Formula; Symmetry; measured; Functional; Result
orthorhombic Ca6Cu2Sn; Immm, #71; -; r²SCAN; "E above hull 47 meV atom⁻¹; atomisation energy per atom 2.88 eV per atom; electronic DOS g(EF) 0.50 per eV per atom; bare linear specific-heat coefficient γb 10.53 mJ/(mol K²); ρ_calc 3.05 g/cm³; formation energy E_f calculated with spin–orbit coupling (SOC) -0.265 eV per atom"
orthorhombic Ti2B3; Cmcm, #63; -; r²SCAN; "E above hull 1 meV atom⁻¹; atomisation energy per atom 6.62 eV per atom; electronic DOS g(EF) 0.27 per eV per atom; bare linear specific-heat coefficient γb 3.25 mJ/(mol K²); ρ_calc 4.56 g/cm³"
hexagonal Ba4RhCuZn2; P-6m2, #187; -; r2SCAN+rVV10; "E above hull 6 meV atom⁻¹; atomisation energy per atom 2.99 eV per atom; electronic DOS g(EF) 0.61 per eV per atom; bare linear specific-heat coefficient γb 11.52 mJ/(mol K²); ρ_calc 4.82 g/cm³"
orthorhombic Zr3NiIr2Zn2Ga; Amm2, #38; -; r²SCAN; "E above hull 51 meV atom⁻¹; atomisation energy per atom 5.36 eV per atom; electronic DOS g(EF) 0.64 per eV per atom; bare linear specific-heat coefficient γb 13.59 mJ/(mol K²); ρ_calc 10.23 g/cm³; formation energy E_f calculated with spin–orbit coupling (SOC) -0.718 eV per atom"
tetragonal HfCo4Ga3; P4/mmm, #123; -; r²SCAN; "E above hull 17 meV atom⁻¹; atomisation energy per atom 4.53 eV per atom; electronic DOS g(EF) 0.27 per eV per atom; bare linear specific-heat coefficient γb 5.20 mJ/(mol K²); ρ_calc 10.2 g/cm³; formation energy E_f calculated with spin–orbit coupling (SOC) -0.308 eV per atom"
Mo2Ga5; P4/mbm; -; r²SCAN; "E above hull 57 meV atom⁻¹; atomisation energy per atom 3.76 eV per atom; electronic DOS g(EF) 0.47 per eV per atom; bare linear specific-heat coefficient γb 7.77 mJ/(mol K²); ρ_calc 8.09 g/cm³"
cubic Ca3Pd4Al4; I-43m, #217; -; r²SCAN; "E above hull 73 meV atom⁻¹; atomisation energy per atom 4.09 eV per atom; electronic DOS g(EF) 0.49 per eV per atom; bare linear specific-heat coefficient γb 12.8 mJ/(mol K²); ρ_calc 4.72 g/cm³"
orthorhombic Hf2NbC3; Immm, #71; -; r²SCAN; "E above hull 2 meV atom⁻¹; atomisation energy per atom 7.95 eV per atom; electronic DOS g(EF) 0.25 per eV per atom; bare linear specific-heat coefficient γb 3.48 mJ/(mol K²); ρ_calc 11.18 g/cm³; formation energy E_f calculated with spin–orbit coupling (SOC) -0.951 eV per atom"
rhombohedral InCr3VTe8; R3m, #160; -; r2SCAN+rVV10; "E above hull 33 meV atom⁻¹; atomisation energy per atom 3.42 eV per atom; electronic DOS g(EF) 0.18 per eV per atom; bare linear specific-heat coefficient γb 5.6 mJ/(mol K²); ρ_calc 6.12 g/cm³; formation energy E_f calculated with spin–orbit coupling (SOC) -0.433 eV per atom"
orthorhombic LaHf2CuP4; Cmcm, #63; -; r²SCAN; "E above hull 0.0 meV atom⁻¹; atomisation energy per atom 5.51 eV per atom; electronic DOS g(EF) 0.15 per eV per atom; bare linear specific-heat coefficient γb 2.72 mJ/(mol K²); ρ_calc 7.24 g/cm³; formation energy E_f calculated with spin–orbit coupling (SOC) -1.242 eV per atom"
tetragonal ThCr2Ge2; I4/mmm, #139; -; r²SCAN; "E above hull 0.0 meV atom⁻¹; atomisation energy per atom 4.65 eV per atom; electronic DOS g(EF) 0.32 per eV per atom; bare linear specific-heat coefficient γb 3.85 mJ/(mol K²); ρ_calc 8.42 g/cm³; formation energy E_f calculated with spin–orbit coupling (SOC) -0.518 eV per atom"
monoclinic Sr2Ir2Zn3Ga; Cm, #8; -; r²SCAN; "E above hull 44 meV atom⁻¹; atomisation energy per atom 3.56 eV per atom; electronic DOS g(EF) 0.49 per eV per atom; bare linear specific-heat coefficient γb 9.28 mJ/(mol K²); ρ_calc 8.06 g/cm³; formation energy E_f calculated with spin–orbit coupling (SOC) -0.406 eV per atom"
Au2AgGe; P4/mmm; -; r²SCAN; "E above hull 128 meV atom⁻¹; atomisation energy per atom 3.32 eV per atom; electronic DOS g(EF) 0.29 per eV per atom; bare linear specific-heat coefficient γb 2.72 mJ/(mol K²); ρ_calc 13.43 g/cm³; formation energy E_f calculated with spin–orbit coupling (SOC) 0.081 eV per atom"
tetragonal Sr2CoSnO6; P4/mmm, #123; -; r2SCAN+U; "E above hull 74 meV atom⁻¹; electronic DOS g(EF) 0.05 per eV per atom; bare linear specific-heat coefficient γb 1.2 mJ/(mol K²); ρ_calc 6.01 g/cm³; formation energy E_f calculated with spin–orbit coupling (SOC) -2.182 eV per atom"
orthorhombic LiEu3O4; Pnma, #62; density = 7.51 g/cm³ (single crystal, X-ray density); r²SCAN; "E above hull 0.0 meV atom⁻¹; atomisation energy per atom 5.39 eV per atom; electronic DOS g(EF) 1.25 per eV per atom; bare linear specific-heat coefficient γb 23.60 mJ/(mol K²); ρ_calc 7.69 g/cm³"
tetragonal Li4TaO4; I4/m, #87; -; r²SCAN; "E above hull 105 meV atom⁻¹; atomisation energy per atom 5.22 eV per atom; electronic DOS g(EF) 0.03 per eV per atom; bare linear specific-heat coefficient γb 0.63 mJ/(mol K²); ρ_calc 4.77 g/cm³; formation energy E_f calculated with spin–orbit coupling (SOC) -2.368 eV per atom"
monoclinic Gd5Pd2O12; C2/m, #12; -; r²SCAN; "E above hull 26 meV atom⁻¹; atomisation energy per atom 5.93 eV per atom; electronic DOS g(EF) 0.47 per eV per atom; bare linear specific-heat coefficient γb 21.1 mJ/(mol K²); ρ_calc 7.66 g/cm³"
orthorhombic SrCu2Zn3; Cmcm, #63; -; r²SCAN; "E above hull 0.0 meV atom⁻¹; atomisation energy per atom 2.54 eV per atom; electronic DOS g(EF) 0.38 per eV per atom; bare linear specific-heat coefficient γb 5.40 mJ/(mol K²); ρ_calc 6.45 g/cm³"
monoclinic HfSnSe4; P2/m, #10; -; r2SCAN+rVV10; "E above hull 56 meV atom⁻¹; atomisation energy per atom 4.43 eV per atom; electronic DOS g(EF) 0.12 per eV per atom; bare linear specific-heat coefficient γb 1.68 mJ/(mol K²); ρ_calc 6.53 g/cm³; formation energy E_f calculated with spin–orbit coupling (SOC) -0.936 eV per atom"
rhombohedral LaNb2Ni9; R-3m, #166; -; r²SCAN; "E above hull 89 meV atom⁻¹; atomisation energy per atom 5.08 eV per atom; electronic DOS g(EF) 0.71 per eV per atom; bare linear specific-heat coefficient γb 20.0 mJ/(mol K²); ρ_calc 8.93 g/cm³"
tetragonal Nb4CrRu3; P4/mmm, #123; -; r²SCAN; "E above hull 71 meV atom⁻¹; atomisation energy per atom 6.20 eV per atom; electronic DOS g(EF) 0.81 per eV per atom; bare linear specific-heat coefficient γb 15.28 mJ/(mol K²); ρ_calc 9.74 g/cm³"
orthorhombic BaPd5Ga3; Cmcm, #63; -; r²SCAN; "E above hull 50 meV atom⁻¹; atomisation energy per atom 4.13 eV per atom; electronic DOS g(EF) 0.42 per eV per atom; bare linear specific-heat coefficient γb 9.00 mJ/(mol K²); ρ_calc 8.57 g/cm³"
Ti3TaRu2; P4/mmm; -; r²SCAN; "E above hull 28 meV atom⁻¹; atomisation energy per atom 6.31 eV per atom; electronic DOS g(EF) 0.68 per eV per atom; bare linear specific-heat coefficient γb 9.66 mJ/(mol K²); ρ_calc 9.46 g/cm³; formation energy E_f calculated with spin–orbit coupling (SOC) -0.550 eV per atom"
orthorhombic AgSb; Cmcm, #63; -; r2SCAN+rVV10; "E above hull 103 meV atom⁻¹; atomisation energy per atom 2.88 eV per atom; electronic DOS g(EF) 0.37 per eV per atom; bare linear specific-heat coefficient γb 1.74 mJ/(mol K²); ρ_calc 8.53 g/cm³; formation energy E_f calculated with spin–orbit coupling (SOC) 0.104 eV per atom"